First-principles data

According to MACE-MPA-0 (machine-learned potential), rhombohedral CoZnO₃ [R-3, no. 148] has a unit cell volume (hexagonal axes, Z = 6) of 290.5 Å³.
According to DFT-r2SCAN, monoclinic Y₇ScO₁₂ [C2/c, no. 15] has a unit cell volume (80 atoms) of 1162 Å³.